Simulation summary

* TlAgGa2Cl8 (space group R-3): r2SCAN+rVV10 shifted to the HSE06 gap refractive index at long wavelengths 1.84, electronic permittivity 3.38, refractive index at 589 nm 1.87, birefringence at long wavelengths 0.002, birefringence at 589 nm 0.002, Abbe number 36
* Tl4CePm3S8 (space group R-3m): r2SCAN+rVV10 shifted to the HSE06 gap refractive index at long wavelengths 2.41, electronic permittivity 5.83, refractive index at 589 nm 2.53, birefringence at long wavelengths 0.023, birefringence at 589 nm 0.022, onset of direct absorption at 1 per μm 4.07 eV
* LaAgAsF (space group P4/nmm): r2SCAN shifted to the HSE06 gap refractive index at long wavelengths 3.56, electronic permittivity 12.7, refractive index at 589 nm 4.69, birefringence at long wavelengths 0.596, birefringence at 589 nm 0.756, onset of direct absorption at 1 per μm 0.48 eV
* C7H8S3 (space group P2_12_12_1): r2SCAN+rVV10 shifted to the HSE06 gap refractive index at long wavelengths 1.86, electronic permittivity 3.48, refractive index at 589 nm 1.91, birefringence at long wavelengths 0.120, birefringence at 589 nm 0.138, Abbe number 26
* C5H7I3N2 (space group P-1): r2SCAN+rVV10 shifted to the HSE06 gap refractive index at long wavelengths 2.22, electronic permittivity 4.91, refractive index at 589 nm 2.66, birefringence at long wavelengths 0.964, birefringence at 589 nm 1.802, onset of direct absorption at 1 per μm 2.50 eV
* NdZnB5O10 (space group P2_1/c): r2SCAN shifted to the HSE06 gap refractive index at long wavelengths 1.74, electronic permittivity 3.04, refractive index at 589 nm 1.76, birefringence at long wavelengths 0.034, birefringence at 589 nm 0.035, Abbe number 75
* GeSi (space group Pmma): r2SCAN shifted to the HSE06 gap refractive index at long wavelengths 3.53, electronic permittivity 12.5, refractive index at 589 nm 4.17, birefringence at long wavelengths 0.005, birefringence at 589 nm 0.155, onset of direct absorption at 1 per μm 2.06 eV
* LaCo3Cr4O12 (space group Im-3): r2SCAN+U shifted to the HSE06 gap refractive index at long wavelengths 2.56, electronic permittivity 6.57, refractive index at 589 nm 2.96, onset of direct absorption at 1 per μm 2.31 eV, calculated onset above band gap 0.02 eV, onset of direct absorption at 10 per μm 2.44 eV
* C14H9CuNO5 (space group P2_1): r2SCAN+rVV10 shifted to the HSE06 gap refractive index at long wavelengths 1.81, electronic permittivity 3.27, refractive index at 589 nm 1.85, birefringence at long wavelengths 0.069, birefringence at 589 nm 0.084, Abbe number 24
* YMnFeO5 (space group Pbam): r2SCAN+U shifted to the HSE06 gap refractive index at long wavelengths 2.26, electronic permittivity 5.10, refractive index at 589 nm 2.37, birefringence at long wavelengths 0.163, birefringence at 589 nm 0.207, onset of direct absorption at 1 per μm 3.43 eV
* Lu3O4Br (space group Cmcm): r2SCAN shifted to the HSE06 gap refractive index at long wavelengths 1.96, electronic permittivity 3.83, refractive index at 589 nm 1.99, birefringence at long wavelengths 0.014, birefringence at 589 nm 0.016, Abbe number 45
* Rb3TlTh2S6 (space group C2/m): r2SCAN+rVV10 shifted to the HSE06 gap refractive index at long wavelengths 2.23, electronic permittivity 4.99, refractive index at 589 nm 2.37, birefringence at long wavelengths 0.172, birefringence at 589 nm 0.241, onset of direct absorption at 1 per μm 3.00 eV